DFT results

Compound & Space group & Case & Method & Frequency at which the normalised accumulated lattice thermal conductivity reaches 50% [1/cm] & Frequency at which the normalised accumulated lattice thermal conductivity reaches 90% [1/cm] \\
\hline
cubic Y₃Ga₃Cr₂O₁₂ (yttrium gallium chromium oxide) & Ia3̄d, #230 & temperature: 600 K & r2SCAN+U & 55 & 133 \\
triclinic Sr₃LaMn₂W₂O₁₂ & P1, #1 & temperature: 600 K & r2SCAN+U & 50 & 147 \\
tetragonal Zn₂SnS₄ (zinc tin sulfide) & I4̄2m, #121 & temperature: 600 K & r²SCAN & 41 & 80 \\
LaCo3O6 & C2/m & at 300 K & r2SCAN+U & 187 & 346 \\
InSbS4 & Imma & at 300 K & r²SCAN & 37 & 77 \\
monoclinic CaTa₂O₃(PO₄)₂ & C2/c, #15 & temperature: 600 K & r²SCAN & 60 & 573 \\
Y3MgAlS7 & P63 & at 600 K & r²SCAN & 45 & 148 \\
hexagonal bismuth telluride chloride & P6₃mc, #186 & temperature: 300 K & r2SCAN+rVV10 & 30 & 64 \\
hexagonal Sm₃AgSiS₇ & P6₃, #173 & temperature: 300 K & r²SCAN & 45 & 94 \\
trigonal RbAg₂FeV₂O₈ & P3̄, #147 & temperature: 300 K & r2SCAN+U & 43 & 213 \\
triclinic MgAl₂Te₂Se₂ & P1, #1 & temperature: 300 K & r2SCAN+rVV10 & 37 & 88 \\
orthorhombic Pr₂ThS₅ (praseodymium thorium sulfide) & Pnma, #62 & temperature: 600 K & r²SCAN & 40 & 100 \\
orthorhombic Ba-Sn compound Ba₂Sn & Pnma, #62 & temperature: 600 K & r²SCAN & 25 & 78 \\
cubic ordered InAs₀.₈₇₅P₀.₁₂₅ & F4̄3m, #216 & temperature: 300 K & r2SCAN+rVV10 & 31 & 60 \\
tetragonal Cu₂CrS₄ (copper chromium sulfide) & I4̄2m, #121 & temperature: 600 K & r2SCAN+rVV10 & 53 & 138 \\
MgAl2SiN4 & I-42m & at 300 K & r²SCAN & 169 & 371 \\